Calculated properties

crystal & space group & case & functional & remark & result \\
\hline
Al4SiC4 & P63mc & C vacancy, site 2b at 1/3 2/3 0.98 & r2SCAN with HSE06 band edges & further charges may be stable & N$_{unpaired}$ (q = +2) 0.00; N$_{unpaired}$ (q = +1) 1; N$_{unpaired}$ (q = 0) 0.00 \\
α-MoO3 & Pnma & interstitial O & r2SCAN+rVV10 with HSE06 band edges & - & N$_{unpaired}$ (q = +2) 0.00; N$_{unpaired}$ (q = +1) 1; N$_{unpaired}$ (q = 0) 0.00; N$_{unpaired}$ (q = -2) 0.00 \\
alpha-cadmium diphosphide & - & C replacing P, 4a (0.01, 0.73, 0.15) & r2SCAN with HSE06 band edges & - & N$_{unpaired}$ (q = +1) 0.00; N$_{unpaired}$ (q = 0) 1; N$_{unpaired}$ (q = -1) 0.00 \\
SrZn$_2$As$_2$ & P$\bar{3}$m1 & O replacing As & r2SCAN with HSE06 band edges & - & N$_{unpaired}$ (q = +1) 0.00; N$_{unpaired}$ (q = -1) 0.00; N$_{unpaired}$ (q = -2) 1 \\
baddeleyite-type titania & - & Cl replacing O, reduced coordinates (0.44, 0.18, 0.65), position 4e & r2SCAN with HSE06 band edges & further charges may be stable & N$_{unpaired}$ (q = +1) 0.00; N$_{unpaired}$ (q = 0) 1 \\
Bi3Ga5O12 & Ia-3d & Si on Ga's site, site 24d at 0.38 0 0.25 & r2SCAN with HSE06 band edges & further charges may be stable & N$_{unpaired}$ (q = +1) 0.00; N$_{unpaired}$ (q = 0) 1 \\
indium(III) sulfide (In$_2$S$_3$) & I4$_1$/amd & Mg replacing In, reduced coordinates (0, 0.25, 0.2), position 8e & r2SCAN with HSE06 band edges & - & N$_{unpaired}$ (q = +2) 1; N$_{unpaired}$ (q = +1) 0.00; N$_{unpaired}$ (q = 0) 1; N$_{unpaired}$ (q = -1) 0.00 \\
wurtzite zinc sulphide & - & Zn self-interstitial & r2SCAN with HSE06 band edges & further charges may be stable & N$_{unpaired}$ (q = +2) 0.00; N$_{unpaired}$ (q = +1) 1; N$_{unpaired}$ (q = 0) 0.00 \\
CaSn(BO$_3$)$_2$ & R$\bar{3}$ & Li replacing Ca & r2SCAN with HSE06 band edges & further charges may be stable & N$_{unpaired}$ (q = 0) 1; N$_{unpaired}$ (q = -1) 0.00 \\
YScO3 & Pnma & F on O's site, site 4c at 0.44 0.25 0.63 & r2SCAN with HSE06 band edges & further charges may be stable & N$_{unpaired}$ (q = +1) 0.00; N$_{unpaired}$ (q = 0) 1 \\
Ca$_2$Zr$_3$O$_8$ & C2/m & vanadium replacing Zr, Wyckoff position 4h (0, 0.26, 0.5) & r2SCAN with HSE06 band edges & - & N$_{unpaired}$ (q = +1) 0.00; N$_{unpaired}$ (q = 0) 1; N$_{unpaired}$ (q = -1) 2; N$_{unpaired}$ (q = -2) 3 \\
strontium lanthanum gallate (SrLaGaO$_4$) & I4mm & Mg replacing Ga & r2SCAN with HSE06 band edges & further charges may be stable & N$_{unpaired}$ (q = 0) 1; N$_{unpaired}$ (q = -1) 0.00 \\
copper(I) tetrachloroaluminate (CuAlCl$_4$) & P$\bar{4}$2c & O replacing Cl & r2SCAN with HSE06 band edges & - & N$_{unpaired}$ (q = +1) 0.00; N$_{unpaired}$ (q = 0) 1; N$_{unpaired}$ (q = -1) 0.00 \\
Hf2TiS6 & C2/m & F on S's site, site 4i at 0.37 0 0.98 & r2SCAN+rVV10 with HSE06 band edges & further charges may be stable & N$_{unpaired}$ (q = +1) 0.00; N$_{unpaired}$ (q = 0) 1 \\
Li$_4$SrP$_2$ & R$\bar{3}$m & Sr self-interstitial & r2SCAN with HSE06 band edges & further charges may be stable & N$_{unpaired}$ (q = +2) 0.00; N$_{unpaired}$ (q = +1) 1 \\
FeSbS & P2$_1$/c & Sb monovacancy & r2SCAN with HSE06 band edges & further charges may be stable & N$_{unpaired}$ (q = +2) 1 \\
Ti2O(PO4)2 & P-1 & S on O's site, site 2i at 0.13 0.78 0.98 & r2SCAN with HSE06 band edges & - & N$_{unpaired}$ (q = +2) 0.00; N$_{unpaired}$ (q = +1) 1; N$_{unpaired}$ (q = 0) 0.00 \\
YZnPO & R$\bar{3}$m & O monovacancy & r2SCAN with HSE06 band edges & further charges may be stable & N$_{unpaired}$ (q = +2) 0.00; N$_{unpaired}$ (q = +1) 1; N$_{unpaired}$ (q = 0) 0.00 \\
Ca5Ga6O14 & Cmc21 & F on O's site, site 8b at 0.16 0.15 0.91 & r2SCAN with HSE06 band edges & - & N$_{unpaired}$ (q = +1) 0.00; N$_{unpaired}$ (q = 0) 1; N$_{unpaired}$ (q = -1) 0.00 \\
brannerite-type CdV2O6 & C2/m & interstitial Cd & r2SCAN with HSE06 band edges & further charges may be stable & N$_{unpaired}$ (q = +2) 0.00; N$_{unpaired}$ (q = +1) 1; N$_{unpaired}$ (q = 0) 2 \\
MgAl$_2$SiN$_4$ & I$\bar{4}$2m & Al monovacancy & r2SCAN with HSE06 band edges & - & N$_{unpaired}$ (q = -2) 1; N$_{unpaired}$ (q = -3) 0.00 \\
layered perovskite BaLa$_2$In$_2$O$_7$ & - & Sn replacing In & r2SCAN with HSE06 band edges & further charges may be stable & N$_{unpaired}$ (q = +1) 0.00; N$_{unpaired}$ (q = 0) 1 \\
ZB gallium(III) arsenide & - & Ga on the As site & r2SCAN with HSE06 band edges & further charges may be stable & N$_{unpaired}$ (q = 0) 0.00; N$_{unpaired}$ (q = -1) 1; N$_{unpaired}$ (q = -2) 0.00 \\
AuPS$_4$ & P$\bar{1}$ & O replacing S, site multiplicity 2, Wyckoff letter i, coordinates 0.19, 0.77, 0.48 & r2SCAN+rVV10 with HSE06 band edges & - & N$_{unpaired}$ (q = 0) 0.00; N$_{unpaired}$ (q = -1) 1 \\